Calculated properties

## monolayer WS₂/PtTe interface
r2SCAN+rVV10 results
unrelaxed work of adhesion: 0.326 J/m^2
interfacial separation d_int: 3.414 angstrom
WF of the contact: 4.783 eV
change in vacuum level upon adsorption of the 2D material: 0.071 eV

## BiO2 [C2/c], at 600 K
r2SCAN results
50% quantile of the κL-weighted phonon frequency distribution: 49 cm^-1
90% quantile of the κL-weighted phonon frequency distribution: 201 cm^-1

## quartz (silicon(IV) oxide) [#154], Hᵢ-C_O pair
r2SCAN results
(+1/0) level relative to the valence band maximum: 0.75 eV
(0/-1) level relative to the valence band maximum: 4.33 eV

## Tl₂LaPuSe₄ [#10]
r2SCAN+rVV10 shifted to the HSE06 gap results
refractive index at 589 nm nearly normal to the ab plane: 2.69
refractive index for 589 nm light polarised at an angle of 6° to the a-axis: 2.76
index of refraction along b at a wavelength of 589 nm: 2.85

## CeAg₂I₈ [#12]
r2SCAN+rVV10 results
I–I nearest-neighbor distance: 2.74 angstrom
distance between the nearest silver and iodine atoms: 2.75 angstrom
distance between the nearest cerium and iodine atoms: 3.02 angstrom

## Ce₂CdN₂Se₂ [#137]
r2SCAN results
average volume per atom: 21 Å^3/atom

## PdPtGa [#62]
r2SCAN results
absolute value of eQV_zz/h at the gallium nucleus: 24.0 MHz
highest ν_NQR(Ga): 12.3 MHz

## RbCmCl₄ [#2]
r2SCAN+rVV10 results
Cm-site μ_spin magnitude (incl. SO coupling): 6.51 Bohr magnetons

## Zr₁₅VO₃₂ [#1]
r2SCAN+U results
absolute difference between majority- and minority-spin VBM energies: 0.91 eV
energy of the other spin channel's band edge above the conduction band minimum: 0.72 eV

## TaNiGa [#189]
PBEsol results
density of states N(E) averaged over approximately EF ± 0.2 eV: 0.473 states/eV per atom

## Ba6Bi3S2 [I4/mmm]
r2SCAN results
density of states N(E) averaged over approximately EF ± 0.4 eV: 0.453 states/eV per atom
C11: 52.43 GPa
C12: 16.75 GPa
C13: 17.09 GPa
C33: 40.40 GPa
C44: -6.27 GPa

## C₂HgN₂S₂ [#14]
PET-MAD-S 1.6+D3(BJ) (machine-learned potential) results
formation energy per atom: 0.2 eV atom⁻¹
measured: C2HgN2S2 (thiocyanate, C2/m): formation enthalpy 48 kcal/mol (single crystal)

## Ba₆TeSe₃S₂ [#12], CB electrons
r2SCAN+SOC results
Seebeck coefficient (1e+18 cm⁻³ doping, 300 K): -497 uV/K
Seebeck coefficient (1e+19 cm⁻³ doping, 300 K): -302 uV/K
Seebeck coefficient (1e+20 cm⁻³ doping, 300 K): -127 uV/K
Seebeck coefficient (1e+21 cm⁻³ doping, 300 K): -30 uV/K

## divanadium pentoxide [#62]
r2SCAN+rVV10 and r2SCAN results
strongest IR peak position: 677 cm^-1
integrated molar absorption coefficient of the strongest IR band: 4820 km/mol
infrared intensity sum: 9264 km/mol
highest longitudinal-optic (LO) polar mode frequency: 1104 cm^-1

## Sc₂Ti₂BiSb [#107]
PBEsol results
min. optical phonon freq. at Γ (imag. as negative): 81.88 cm^-1

## CuSbO₃F [#2]
r2SCAN results
net spin moment: 0.0 Bohr magnetons per atom

## MgAu₄Ga [#65]
r2SCAN results
interband imaginary permittivity ε″ at 3 eV: 7.1
interband imaginary permittivity ε″ at 5 eV: 4.6

## melt-quenched amorphous Ta₂O₅-Sc₂O₃-HfO₂-SiO₂ (molar ratio 42.6:21.3:27.9:8.2)
r2SCAN+rVV10 results
remark: a learned potential made the glass
electronic contribution to the dielectric constant: 4.31
ε_static: 20.3

## BaAg₂InSn [#44]
r2SCAN results
optical dielectric constant (real part, 633 nm): 9.7
imaginary part of the dielectric constant at a wavelength of 633 nm: 19

## Mo2SeS3 [P-6m2]
r2SCAN+rVV10 and r2SCAN results
hole–LO-phonon Fröhlich coupling αh: 0.017
polaron binding energy Ep (holes): 0.68 meV
hole-polaron mass m_pol: 0.77 m0

## CdIrF₆ [#148]
SevenNet-l3i5 (machine-learned potential) results
min. optical phonon freq. at Γ (imag. as negative): 79.17 cm^-1

## ordered In₀.₅Ga₂.₅N₂ [#156]
PET-MAD, harmonic, on a structure that the potential relaxed and DFT didn't results
frequency of the softest zone-centre optic mode with a machine-learning interatomic potential (negative when imaginary): -17 cm^-1
highest zone-centre mode wavenumber from an ML force field neglecting LO/TO splitting: 711 cm^-1
phonon ω_min over cell-doubling q (ML potential, < 0 if imaginary): -64 cm^-1
wavenumber of the largest imaginary mode from a machine-learned force field (written as negative, 0 if absent): -66 cm^-1
maximum phonon frequency (machine-learning potential): 719 cm^-1

## Ba₂CuMgCr₂F₁₄ [#15]
r2SCAN+U results
μ_Cu: -0.77 Bohr magnetons
μ_Cr: 2.39 Bohr magnetons

## danburite (CaSi₂B₂O₈)
r2SCAN results
high-frequency dielectric constant: 2.70
ε_ionic: 4.33
real part of the refractive index: 1.64
birefringence: 0.004
below-bandgap Fresnel reflectance: 0.059
clamped-ion polarisability: 11.8 Å³ per formula unit
measured: refractive index 1.633 (danburite, at 589 nm), size of the birefringence 0.006 (danburite, single crystal, at 589 nm, approximate, yellow natural gem)